Computed values

B2NAs (P-4m2), +1% biaxial strain in the (001) plane; r²SCAN; perpendicular strain ε$_{⊥}$ along the (001) normal: -0.469 %
OsTh$_{2}$GdSb$_{2}$ (P6$_{3}$/mmc, hexagonal); r²SCAN+rVV10; theoretical density: 10.11 g/cm^3; ΔE vs. competing phases: 201 meV/atom; energy of cohesion: 5.92 eV per atom; Fermi-level density of states: 0.48 per eV per atom
Cs$_{2}$Te$_{2}$ (Immm, orthorhombic); r²SCAN+rVV10; hot-electron energy loss rate due to polar optical phonons: 0.571 eV/ps; mean time between polar phonon emissions by a hot electron: 6.9 fs; effective mass m* of hot electrons: 0.394 m_0; inverse effective permittivity 1/ε(∞) − 1/ε(0) for cooling by polar phonon emission: 0.0949
omeiite (OsAs$_{2}$); PBEsol; lowest Γ-point phonon frequency excluding acoustic modes (imaginary reported as negative): 129.6 cm^-1; isotropic average of the lattice thermal conductivity tensor at 300 K: 31.05 W/(m K); mean phonon thermal conductivity κ$_{ph}$ at 300 K, excluding phonon-isotope scattering: 31.46 W/(m K)